Computed values

r2SCAN gives orthorhombic Co3 P2 Y1 in No. 59 a shear modulus of 106 GPa, a Young's modulus of 266 GPa, a Poisson ratio of 0.26, a density of 7.00 g/cm³, a hydrostatic bulk modulus of 183 GPa and a universal anisotropy index of 0.16.
r2SCAN predicts that Li2BaSiO4 in P63cm has a shear modulus of 41.5 GPa, a Young's modulus of 106 GPa, a Poisson ratio of 0.28, a density of 4.03 g/cm³, a hydrostatic bulk modulus of 81.5 GPa and a universal anisotropy index of 0.11.
r2SCAN gives orthorhombic La1 O3 Y1 in No. 73 a shear modulus of 52.2 GPa, a Young's modulus of 139 GPa, a Poisson ratio of 0.33, a density of 5.51 g/cm³, a hydrostatic bulk modulus of 133 GPa and a universal anisotropy index of 0.15.
r2SCAN gives orthorhombic As1 Ga1 O4 in No. 20 a shear modulus of 21 GPa and a Young's modulus of 46 GPa.
r2SCAN+rVV10 gives Na8SnSb4 in Fd-3m a shear modulus of 10 GPa and a Young's modulus of 27 GPa.
r2SCAN predicts that triclinic ordered Cs₀.₅Rb₁.₅Y₂Ti₃O₁₀ in No. 1 has a shear modulus of 45 GPa and a Young's modulus of 111 GPa.
r2SCAN predicts that rhombohedral Ir1 O6 Y3 in No. 148 has a shear modulus of 37 GPa and a Young's modulus of 99 GPa.
r2SCAN+rVV10 predicts that monoclinic P1 Se1 Te2 Y4 in No. 10 has a shear modulus of 46.2 GPa, a Young's modulus of 115 GPa, a Poisson ratio of 0.25, a density of 5.75 g/cm³, a hydrostatic bulk modulus of 75.9 GPa and a universal anisotropy index of 1.1.
r2SCAN predicts that CoMn2O4 in I41/amd has a shear modulus of 63 GPa and a Young's modulus of 166 GPa.
r2SCAN+rVV10 gives BaLaTe2 in R-3m a shear modulus of 23.9 GPa, a Young's modulus of 60.9 GPa, a Poisson ratio of 0.28, a density of 5.86 g/cm³, a hydrostatic bulk modulus of 45.1 GPa and a universal anisotropy index of 2.8.
r2SCAN+rVV10 predicts that monoclinic C₈H₁₀CdK₂N₂ in No. 15 has a shear modulus of 5.4 GPa, a Young's modulus of 13.8 GPa, a Poisson ratio of 0.29, a density of 1.74 g/cm³, a hydrostatic bulk modulus of 10.6 GPa and a universal anisotropy index of 0.61.
r2SCAN gives orthorhombic Fe2 Ge3 Tm3 in No. 63 a shear modulus of 59 GPa.
r2SCAN+rVV10 predicts that tetragonal Ag1 Ba1 F1 Te1 in No. 129 has a shear modulus of 18.4 GPa, a Young's modulus of 49.1 GPa, a Poisson ratio of 0.33, a density of 6.65 g/cm³, a hydrostatic bulk modulus of 47.4 GPa and a universal anisotropy index of 0.90.
r2SCAN+rVV10 predicts that orthorhombic Bi3 Sc4 Te1 in No. 65 has a shear modulus of 40 GPa and a Young's modulus of 99 GPa.
r2SCAN gives YTi2Ga4 in I4/mmm a shear modulus of 62.0 GPa, a Young's modulus of 155 GPa, a Poisson ratio of 0.25, a density of 6.22 g/cm³, a hydrostatic bulk modulus of 101 GPa and a universal anisotropy index of 0.42.
r2SCAN predicts that trigonal Au1 Cu1 Nb2 S4 in No. 164 has a shear modulus of 42.3 GPa, a Young's modulus of 113 GPa, a Poisson ratio of 0.33, a density of 6.49 g/cm³, a hydrostatic bulk modulus of 101 GPa and a universal anisotropy index of 3.9.
r2SCAN gives Hf2TiGa2 in P4/mbm a shear modulus of 86.2 GPa, a Young's modulus of 211 GPa, a Poisson ratio of 0.22, a density of 9.82 g/cm³, a hydrostatic bulk modulus of 128 GPa and a universal anisotropy index of 0.48.
r2SCAN+U predicts that Fe2(HPO3)3 in P63/m has a shear modulus of 18.9 GPa, a Young's modulus of 45.9 GPa, a Poisson ratio of 0.21, a density of 2.81 g/cm³, a hydrostatic bulk modulus of 22.2 GPa and a universal anisotropy index of 2.5.
r2SCAN+rVV10 predicts that monoclinic Ba1 Cu1 N1 in No. 15 has a shear modulus of 23 GPa and a Young's modulus of 62 GPa.
r2SCAN gives trigonal Co2 Si3 in No. 164 a shear modulus of 106 GPa and a Young's modulus of 273 GPa.
r2SCAN gives NaCa2Se in P4/nmm a shear modulus of 15 GPa and a Young's modulus of 35 GPa.
PBEsol gives rhombohedral Ga4 Ni3 Rh1 in No. 146 a shear modulus of 55 GPa and a Young's modulus of 150 GPa.
r2SCAN predicts that ZrTe in P-6m2 has a shear modulus of 58.8 GPa, a Young's modulus of 147 GPa, a Poisson ratio of 0.25, a density of 7.49 g/cm³, a hydrostatic bulk modulus of 97.5 GPa and a universal anisotropy index of 1.3.
r2SCAN+rVV10 gives orthorhombic Ca3 Pt1 in No. 63 a shear modulus of 16.3 GPa, a Young's modulus of 41.6 GPa, a Poisson ratio of 0.27, a density of 4.33 g/cm³, a hydrostatic bulk modulus of 28.9 GPa and a universal anisotropy index of 0.62.